First-principles data

Within r2SCAN+U, tetragonal NiBi2O6 (P4_2/mnm, No. 136) (at 300 K) is found to have a phonon frequency below which 50% of the heat is carried for a grain size of 100 nm of 77 cm-1 and a phonon frequency below which 90% of the heat is carried for a grain size of 100 nm of 197 cm-1.
tetragonal BaSi2P2 (P4_2mc, No. 105) (at 600 K) was studied in r2SCAN, where its phonon frequency below which 50% of the heat is carried for a grain size of 100 nm equals 47 cm-1 and its phonon frequency below which 90% of the heat is carried for a grain size of 100 nm equals 191 cm-1.
Ba2TaMoN5 (Cmc21) (at 300 K) was studied in r2SCAN, where its phonon frequency below which 50% of the heat is carried for a grain size of 100 nm equals 80 cm-1 and its phonon frequency below which 90% of the heat is carried for a grain size of 100 nm equals 208 cm-1.
Within r2SCAN+rVV10, erniggliite (SnTl2As2S6) (at 300 K) is found to have a phonon frequency below which 50% of the heat is carried for a grain size of 100 nm of 62 cm-1 and a phonon frequency below which 90% of the heat is carried for a grain size of 100 nm of 300 cm-1.
Cu2CdGeTe2Se2 (Fmm2) (at 300 K) was studied in r2SCAN+rVV10, where its phonon frequency below which 50% of the heat is carried for a grain size of 100 nm equals 37 cm-1 and its phonon frequency below which 90% of the heat is carried for a grain size of 100 nm equals 95 cm-1.
Within r2SCAN+U, Mg30MnFeO32 (Pmmm) (at 600 K) is found to have a phonon frequency below which 50% of the heat is carried for a grain size of 100 nm of 145 cm-1 and a phonon frequency below which 90% of the heat is carried for a grain size of 100 nm of 396 cm-1.
orthorhombic Ba5Sb4 (Cmce, No. 64) (at 300 K) was studied in r2SCAN+rVV10, where its phonon frequency below which 50% of the heat is carried for a grain size of 100 nm equals 34 cm-1 and its phonon frequency below which 90% of the heat is carried for a grain size of 100 nm equals 84 cm-1.
α-PtNa2O3 (C2/c, No. 15) (at 300 K) was studied in r2SCAN, where its phonon frequency below which 50% of the heat is carried for a grain size of 100 nm equals 93 cm-1 and its phonon frequency below which 90% of the heat is carried for a grain size of 100 nm equals 197 cm-1.